Calculated properties

Within r²SCAN, Li7NbO4F4 in Fmm2 is found to have a r2SCAN high-frequency relative permittivity of 3.09.
Li3PS4 in #31 was studied in r²SCAN, where its r2SCAN high-frequency relative permittivity equals 3.87.